r2SCAN predicts that MnFeSi (P3m1) has a relative change in magnetic moment per unit volumetric strain, (dM/M)/(dV/V) of 5.82 and an inverse volume compressibility of 178 GPa.

r2SCAN predicts that Zr₃Ga (Pm-3n, cubic) has a relative change in magnetic moment per unit volumetric strain, (dM/M)/(dV/V) of -7.25 and an inverse volume compressibility of 103 GPa.